When SnSrTe$_{3}$ [Pnma] is calculated with r2SCAN+rVV10, the distance to the convex hull is 38 meV atom⁻¹, the atomisation energy per atom is 3.48 eV/atom, the DOS at E$_{F}$ is 0.28 per eV per atom, the γ$_{band}$ is 3.30 mJ/(mol K²), the volumetric mass density is 6.06 g/cm³ and the spin-orbit-corrected formation energy per atom is -0.893 eV/atom.